With r2SCAN+SOC, we obtain for FePt5 (P4/mmm) a total magnetic moment per formula unit of 4.25 μB. Calculations on monoclinic gallium(III) sulfide with GGA-PBE yield a total spin moment per formula unit of 0.00 μB. With GGA-PBE, we obtain for Fe2NiPt (P4/mmm) a total magnetic moment of 6.43 μB per formula unit. With r2SCAN+U, we obtain for GdLiMg2Mo6O16 (P3m1) (remark: the magnetic order is undecided) a magnetic moment of 7.00 μB per formula unit.